Computed values

C18H13ClN2O2 [P-1, No. 2]; r2SCAN+rVV10; H–O nearest-neighbor distance 0.97 angstrom; H–N nearest-neighbor distance 1.05 angstrom; C–H nearest-neighbor distance 1.08 angstrom; C–O nearest-neighbor distance 1.21 angstrom; C–N nearest-neighbor distance 1.33 angstrom; closest C–C contact distance 1.38 angstrom
TlCu2SnCl8 [P-1, No. 2]; r2SCAN+rVV10; Cu–Cl nearest-neighbor distance 2.22 angstrom; Sn–Cl nearest-neighbor distance 2.39 angstrom; Tl–Cl nearest-neighbor distance 3.16 angstrom
In4SnTe3 [I4/mcm, No. 140]; r2SCAN+rVV10; In–Te nearest-neighbor distance 3.13 angstrom; Sn–Te nearest-neighbor distance 3.16 angstrom
K2NaSnAs2 [Ibam, No. 72]; r2SCAN+rVV10; Sn–As nearest-neighbor distance 2.81 angstrom; Na–As nearest-neighbor distance 2.98 angstrom; K–As nearest-neighbor distance 3.37 angstrom
BaAgCmTe3 [Cmcm, No. 63]; r2SCAN+rVV10; Ag–Te nearest-neighbor distance 2.79 angstrom; Cm–Te nearest-neighbor distance 3.12 angstrom; Ba–Te nearest-neighbor distance 3.46 angstrom
Gd6FeCl10 [P-1, No. 2]; r2SCAN+rVV10; Gd–Fe nearest-neighbor distance 2.54 angstrom; Gd–Cl nearest-neighbor distance 2.67 angstrom
Na2MoO2F4·H2O [P2_12_12_1, No. 19]; r2SCAN+rVV10; O–H nearest-neighbor distance 0.97 angstrom; Mo–O nearest-neighbor distance 1.70 angstrom; Mo–F nearest-neighbor distance 1.92 angstrom; Na–F nearest-neighbor distance 2.22 angstrom
C14H11FN2OS [P-1]; r2SCAN+rVV10; H–N nearest-neighbor distance 1.02 angstrom; C–H nearest-neighbor distance 1.08 angstrom; C–O nearest-neighbor distance 1.23 angstrom; C–N nearest-neighbor distance 1.34 angstrom; C–F nearest-neighbor distance 1.35 angstrom; closest C–C contact distance 1.38 angstrom
Mg2Ir2Zn [P4/mbm, No. 127]; DFT (r2SCAN); Ir–Zn nearest-neighbor distance 2.48 angstrom; Mg–Ir nearest-neighbor distance 2.69 angstrom
La8Co3Pd2 [C2/m]; DFT (r2SCAN); La–Co nearest-neighbor distance 2.67 angstrom; La–Pd nearest-neighbor distance 2.97 angstrom
Bi3Ga5O12 [Ia-3d, No. 230]; DFT (r2SCAN); Ga–O nearest-neighbor distance 1.86 angstrom; Bi–O nearest-neighbor distance 2.43 angstrom
Hf2GaAl [P2_1/m, No. 11]; DFT (r2SCAN); Ga–Al nearest-neighbor distance 2.58 angstrom; Hf–Ga nearest-neighbor distance 2.82 angstrom
Y4IrAu3 [P4/mmm, No. 123]; DFT (r2SCAN); Y–Ir nearest-neighbor distance 2.99 angstrom; Y–Au nearest-neighbor distance 3.07 angstrom
Tl2AlCr2S6 [C2/m, No. 12]; DFT (r2SCAN); Al–S nearest-neighbor distance 2.40 angstrom; Cr–S nearest-neighbor distance 2.40 angstrom; Tl–S nearest-neighbor distance 3.08 angstrom
Ag3ZrBr2Cl6 [C2/m, No. 12]; r2SCAN+rVV10; Zr–Cl nearest-neighbor distance 2.46 angstrom; Ag–Br nearest-neighbor distance 2.64 angstrom
Mn23C6 [Fm-3m, No. 225]; DFT (r2SCAN); Mn–C nearest-neighbor distance 2.05 angstrom; closest Mn–Mn contact distance 2.45 angstrom